DFT results

Q: What does PBEsol give for Ti<sub>2</sub>Cr<sub>2</sub>AlC<sub>3</sub> (P6<sub>3</sub>/mmc)?
A: The unit cell volume is 167.9 Å³ and the number of atoms in the cell is 16.

Q: What does r2SCAN give for TiNbMnRu (P4mm)?
A: The unit cell volume (4 atoms) is 57.46 Å³.

Task: estimate the r2SCAN result for Ag<sub>16</sub>Cd<sub>7</sub>Mn<sub>2</sub>Sn<sub>7</sub>Te<sub>24</sub>S<sub>6</sub>I<sub>2</sub> (Cm).
Answer: unit cell volume 4091 Å³ and number of atoms in the cell 128

Task: estimate the r2SCAN result for BaNi<sub>2</sub>In (Pmma).
Answer: unit cell volume (8 atoms) 176.3 Å³ and volume per atom 22.04 Å³

Q: What does PBE give for Nb3Se2S4 (P-6m2)?
A: The unit cell volume is 207.2 Å³ and the number of formula units Z is 1.

Q: What does r2SCAN+D3(BJ) give for NbMo<sub>4</sub>SSe<sub>9</sub> (Cm)?
A: The unit cell volume is 608.5 Å³ and the number of atoms in the cell is 30.

Q: What does r2SCANh give for half-Heusler ZrRhSb?
A: The unit cell volume (12 atoms) is 247.6 Å³.

Task: estimate the LDA result for CsGaPH (P3m1).
Answer: unit cell volume 86.26 Å³, number of atoms in the cell 4 and volume per atom 21.57 Å³

Q: What does r2SCAN+rVV10 give for CuScTe<sub>2</sub> (P3m1)?
A: The unit cell volume (4 atoms) is 102.2 Å³.

Task: estimate the PET-MAD-S 1.6 (machine-learned potential) result for CdZn<sub>3</sub>TeS<sub>3</sub> (Amm2).
Answer: unit cell volume 370.4 Å³ and number of atoms in the cell 16

Q: What does r2SCAN give for gamma′-NbCo<sub>3</sub>?
A: The unit cell volume is 46.68 Å³ and the number of formula units Z is 1.

Task: estimate the r2SCAN result for WReC (P6<sub>3</sub>mc).
Answer: unit cell volume (6 atoms) 71.88 Å³

Q: What does PET-MAD-S 1.6 (machine-learned potential) give for Zr2NbCN2 (Imm2)?
A: The unit cell volume (Z = 2) is 143.7 Å³.

Task: estimate the r2SCAN result for Y<sub>4</sub>AsTe<sub>3</sub> (I4/mmm).
Answer: unit cell volume (16 atoms) 452.3 Å³

Q: What does PBEsol give for In<sub>2</sub>GaAlP<sub>4</sub> (Cm)?
A: The unit cell volume is 362.7 Å³ and the number of formula units Z is 2.

Q: What does r2SCAN give for MgNi<sub>3</sub>Si<sub>2</sub> (P6<sub>3</sub>/mmc)?
A: The unit cell volume (Z = 2) is 147.0 Å³.